Simulation summary

Crystal, Symmetry, Theory, Remark, Result
GaSiSe, P6_3mc, r2SCAN+D4, -, magnetic moment per formula unit 0.00 μB
Cu4TiS4, I-42m, r2SCAN+rVV10, -, total magnetic moment 0.00 μB/formula unit
PdFePt3Ni3, P-4m2, PBE, another spin order may be lower, total magnetic moment per formula unit 6.53 Bohr magnetons
Si16C15N, Cm, r2SCANh, -, total spin moment 0.00 μB per formula unit
ZrB12 (zirconium dodecaboride), Fm-3m, r²SCAN, -, total magnetic moment per formula unit 0.00 μB
Ta4CN, P-3m1, r2SCAN+rVV10, -, magnetic moment 0.00 μB/formula unit
Ba4LaPu3O12, C2/m, r2SCAN+U, -, net magnetisation 0.00 μB per formula unit
Pb3SnRu2O9, P4/mmm, PBEsol, another spin order may be lower, net moment 3.56 μB/formula unit
SiHF3 (trifluorosilane), P2_1/c, r2SCAN+D4, -, total spin moment per formula unit 0.00 μB
ZrS3, P21/m, r2SCAN+rVV10, -, total magnetic moment per formula unit 0.00 μB
UNI, P4/nmm, rVV10+SOC, -, total spin moment per formula unit 1.71 μB
AlF3, P6322, r²SCAN, -, total magnetic moment 0.00 μB per formula unit
Ni7Hg, Fm-3m, PBEsol, doubtful; another spin order may be lower, total magnetic moment 3.10 μB per formula unit
YNi4Al, Cmmm, r²SCAN, -, magnetic moment per formula unit 0.00 μB
Li11TiP5, Cm, r²SCAN, -, net moment 0.00 μB/formula unit
Hf2Al4C5, R-3m, r²SCAN, -, total magnetic moment per formula unit 0.00 Bohr magnetons
L12 MnPt3, -, r²SCAN, -, total magnetic moment per formula unit 4.61 Bohr magnetons
Nd2CuTe4, P2_1, r²SCAN, 4f moments left out, total spin moment 0.00 μB per formula unit
Ta6Mn16Si7, R-3m, PBE, another spin order may be lower, total magnetic moment per formula unit 3.8 Bohr magnetons
ScMgB, P-3m1, r²SCAN, -, magnetic moment per formula unit 0.00 μB
ZrV2O4, P4122, r2SCAN+U, -, net magnetic moment 0.00 μB/formula unit
Hg3Te2Se, Cc, r²SCAN, -, total spin moment 0.00 μB/formula unit
PdAgZn2, Fm-3m, r²SCAN, -, magnetic moment 0.00 μB/formula unit
Cu3As2O8, P-1, r²SCAN, not the ground state, magnetic moment 3.00 μB per formula unit
Ti2Ta7Ir11, P4/mmm, PBE, -, net magnetisation 0.00 μB per formula unit
Y3C2, P-3m1, optB86b-vdW, -, total magnetic moment per formula unit 0.00 μB
Tl4Mg3F10, I4/mmm, r²SCAN, -, net magnetic moment 0.00 μB/formula unit
Cs2SrBrCl3, Pnma, r²SCAN, -, total magnetic moment per formula unit 0.00 μB
Nb2VCo9, P4/mmm, r²SCAN, -, total magnetic moment 5.45 μB/formula unit
Ba2VN3, Cmce, r²SCAN, -, magnetic moment 0.00 μB/formula unit
Hf6RuMo11O48, Cm, r2SCAN+rVV10, the magnetic order is undecided, total magnetic moment per formula unit 2.00 μB
AgBiS2 (silver bismuth sulfide), R-3m, r2SCAN+rVV10, -, net magnetic moment 0.00 μB/formula unit